With r2SCAN, we obtain for Be$_2$CuNi (Fm$\bar{3}$m, #225) (spin-orbit: if heavy) a ρ(300 K) for 8 nm × 8 nm wire (r2SCAN, SOC-corrected where applicable) of 12.3 μΩ cm. With r2SCAN, we obtain for Nb7Mo5 (Cmmm) a ρ(300 K) for 8 nm × 8 nm wire (r2SCAN, SOC-corrected where applicable) of 14.8 μΩ cm, a Drude relaxation time at 300 K (r2SCAN, with any spin-orbit correction) of 11.0 fs, a phonon-limited resistivity at 77 K from the Ziman formula (r2SCAN, including any spin-orbit correction) of 1.03 μΩ cm, an ω$_p$ (r2SCAN + SOC correction, if any) of 7.44 eV, a r2SCAN phonon-limited temperature coefficient of resistivity α at 300 K with any correction for spin-orbit coupling of 0.372 % per K and an electrical resistivity anisotropy ratio (max/min) of 1.47.